| Crystal | Symmetry | Functional | Cell volume [Å³] | Number of formula units Z | Volume per atom [Å³] |
|---|---|---|---|---|---|
| CdAlSbO | Cm | DFT-HSE06 | 181.0 | 2 | 22.62 |